{"formula": "NbNF", "sg": "Cmmm, no. 65", "xc": "MACE-MPA-0 (machine-learned potential)", "volume of the unit cell [Å³]": 160.9, "number of atoms in the cell": 12}
{"formula": "KICl2", "sg": "Pbca, no. 61", "xc": "r²SCAN+rVV10", "unit cell volume [Å³]": 505.6, "number of formula units Z": 4, "volume per atom [Å³]": 31.60}
{"formula": "FeNbN", "sg": "P4/nmm", "xc": "r2SCAN", "unit cell volume [Å³]": 66.84, "number of atoms in the cell": 6}
{"formula": "Mg3BiI3", "sg": "Pm, no. 6", "xc": "HSE06", "unit-cell volume (7 atoms) [Å³]": 289.4}
{"formula": "AuZn7Al7SnP8S8", "sg": "R3m, no. 160", "xc": "r²SCANh", "unit cell volume (hexagonal axes, Z = 3) [Å³]": 1964}
{"formula": "LaTeCl", "sg": "Pnma, no. 62", "xc": "r²SCAN+rVV10", "unit cell volume (12 atoms) [Å³]": 338.9}
{"formula": "PbGe8Si3", "sg": "P3m1", "xc": "PET-OMAD-S (machine-learned potential)", "unit cell volume [Å³]": 279.2, "number of formula units Z": 1}
{"formula": "BaCl2F7", "sg": "P1, no. 1", "xc": "r2SCAN", "unit-cell volume (20 atoms) [Å³]": 334.8}
{"formula": "PbMg(CO3)2", "sg": "R32, no. 155", "xc": "r²SCANh", "unit cell volume (hexagonal axes, Z = 3) [Å³]": 349.2}
{"formula": "delafossite CuInO2", "sg": "R-3m, no. 166", "xc": "MACE-MPA-0+D3(BJ) (machine-learned potential)", "cell volume (hexagonal axes, Z = 3) [Å³]": 168.5, "volume per atom [Å³]": 14.04}
{"formula": "Co4Cu5", "sg": "I4/mmm, no. 139", "xc": "HSE06", "volume of the unit cell [Å³]": 220.6, "number of atoms in the cell": 18}
{"formula": "TaTl3Po4", "sg": "I-43m", "xc": "r²SCAN+rVV10", "volume of the unit cell [Å³]": 594.1, "number of formula units Z": 2}